Calculated properties

Ca2V2O7 (space group C2/m), Li on Ca's site by r2SCAN with HSE06 band edges => (0/1-) defect level above the top of the valence band 1.05 eV, (0/1-) defect level below the bottom of the conduction band 3.72 eV
monoclinic ZrO2 (space group P21/c), Sc substitutional on Zr complexed with an Y substitutional on Zr by r2SCAN (remark: the host may rearrange around Sc_Zr–Y_Zr(0)) => (0/2-) defect level above the top of the valence band 0.52 eV
monoclinic Hf3SnO8 (space group P2), Fe substitutional on Hf, crystallographic site 1c, frac. coords. [0.5, 0.5, 0] by HSE06 (remark: further charges may be stable) => (2+/1+) defect level above the top of the valence band 0.26 eV, (2+/1+) defect level below the bottom of the conduction band 5.25 eV, (1+/0) defect level above the top of the valence band 0.83 eV, (1+/0) defect level below the bottom of the conduction band 4.68 eV, (0/1-) defect level above the top of the valence band 0.92 eV, (0/1-) defect level below the bottom of the conduction band 4.59 eV
rhombohedral AgBiS2 (space group R-3m), Bi on the S site by r2SCAN with HSE06 band edges (remark: further charges may be stable) => (3+/1-) defect level above the top of the valence band 0.34 eV, (3+/1-) defect level below the bottom of the conduction band 0.77 eV
LiNbO3-type MgTiO3 (space group R3c), Mg on the Ti site by HSE06 => (1-/2-) defect level above the top of the valence band 1.20 eV, (1-/2-) defect level below the bottom of the conduction band 3.91 eV
zinc-blende InP (space group F-43m), Hf on In's site by r2SCAN+rVV10 with HSE06 band edges => (1+/0) defect level above the top of the valence band 1.41 eV, (1+/0) defect level below the bottom of the conduction band 0.01 eV
orthorhombic Cs4Mg3H10 (space group Cmce), Sc substitutional on Mg, at (0, 0.12, 0.84), Wyckoff 8f by HSE06 => (1+/0) defect level above the top of the valence band 2.91 eV, (1+/0) defect level below the bottom of the conduction band 1.36 eV
trigonal Ti2SnO6 (space group P-31m), Ti interstitial by DD-RSH-CAM => (4+/3+) defect level above the top of the valence band 3.70 eV
HgZn3Se4 (space group Pmn21), Li on Hg's site by r2SCAN+rVV10 with HSE06 band edges => (0/1-) defect level above the top of the valence band 0.06 eV, (0/1-) defect level below the bottom of the conduction band 1.63 eV
NaPr(SeO4)2 (space group P-1), F on O's site, site 2i at 0.44 0.41 0.18 by HSE06 (remark: 4f levels left out) => (1+/1-) defect level above the top of the valence band 2.86 eV, (1+/1-) defect level below the bottom of the conduction band 2.92 eV
cubic ordered Hg0.25Cd0.75Te (space group P-43m), missing Cd atom by r2SCAN+rVV10 with HSE06 band edges (remark: further charges may be stable) => (0/2-) defect level above the top of the valence band 0.36 eV, (0/2-) defect level below the bottom of the conduction band 0.77 eV
LuNbO4 (space group P2/c), interstitial Nb by HSE06 => (5+/4+) defect level above the top of the valence band 1.59 eV, (5+/4+) defect level below the bottom of the conduction band 3.38 eV, (4+/3+) defect level above the top of the valence band 2.41 eV, (4+/3+) defect level below the bottom of the conduction band 2.56 eV, (3+/2+) defect level above the top of the valence band 3.10 eV, (3+/2+) defect level below the bottom of the conduction band 1.87 eV
Hf3TiO8 (space group I-42m), Al on Ti's site by r2SCAN with HSE06 band edges (remark: further charges may be stable) => (3+/1+) defect level above the top of the valence band 0.89 eV, (3+/1+) defect level below the bottom of the conduction band 4.27 eV, (1+/1-) defect level above the top of the valence band 0.92 eV, (1+/1-) defect level below the bottom of the conduction band 4.24 eV
AlN (space group P42/mnm), N on Al's site by DD-RSH-CAM => (2+/1+) defect level above the top of the valence band 1.51 eV, (2+/1+) defect level below the bottom of the conduction band 4.62 eV, (1-/2-) defect level above the top of the valence band 3.78 eV, (1-/2-) defect level below the bottom of the conduction band 2.36 eV, (2-/3-) defect level above the top of the valence band 4.76 eV, (2-/3-) defect level below the bottom of the conduction band 1.37 eV
CuMgVO4 (space group Cmcm), Mo on V's site by HSE06 (remark: further charges may be stable) => (1+/0) defect level above the top of the valence band 1.73 eV, (1+/0) defect level below the bottom of the conduction band 0.91 eV
molybdenite (MoS2) (space group P63/mmc), C substitutional on S complexed with a Ta substitutional on Mo by r2SCAN => (1-/2-) defect level above the top of the valence band 0.89 eV